{"compound": "La3BiO6", "space_group": "R-3", "method": "r²SCAN", "unit cell volume (hexagonal axes) [Å³]": 1088, "number of atoms in the cell": 60}
{"compound": "tetragonal LiMgTi₄Pd₄", "space_group": "P4/mmm, tetragonal", "method": "r²SCAN", "cell volume [Å³]": 153.1, "number of atoms in the cell": 10}
{"compound": "hexagonal AuTlGe", "space_group": "P6₃mc, hexagonal", "method": "PW91", "volume of the conventional unit cell [Å³]": 144.7, "number of formula units Z": 2}
{"compound": "K3Pd4Ag11", "space_group": "P6/mmm", "method": "r²SCAN", "unit cell volume [Å³]": 375.7, "number of atoms in the cell": 18, "volume per atom [Å³]": 20.87}
{"compound": "BaSiN2", "space_group": "Cmce", "method": "GGA-PBE", "volume of the unit cell [Å³]": 496.0, "number of atoms in the cell": 32}
{"compound": "cubic aluminium", "space_group": "Fm3̄m, cubic", "method": "r2SCAN+rVV10", "volume of the unit cell (4 atoms) [Å³]": 63.37}
{"compound": "monoclinic Ba₄PdP", "space_group": "P2/m, monoclinic", "method": "GGA-PBEsol", "unit cell volume [Å³]": 275.6, "number of formula units Z": 1, "volume per atom [Å³]": 45.93}
{"compound": "orthorhombic Ba₂CaAs₂", "space_group": "Ibam, orthorhombic", "method": "r²SCAN", "volume of the unit cell [Å³]": 717.5, "number of formula units Z": 4, "volume per atom [Å³]": 35.88}